{"formula": "RbFe2Te3", "sg": "Cmcm, No. 63", "xc": "r2SCAN+rVV10", "heat of formation [eV atom⁻¹]": -0.47}
{"formula": "C17H19NO2", "sg": "P-1, No. 2", "xc": "r2SCAN+rVV10", "average atomic basin volume of carbon from Bader analysis [Å³]": 10.1, "average atomic basin volume of hydrogen from Bader analysis [Å³]": 6.6, "average atomic basin volume of oxygen from Bader analysis [Å³]": 13.9, "average atomic basin volume of nitrogen from Bader analysis [Å³]": 16.2}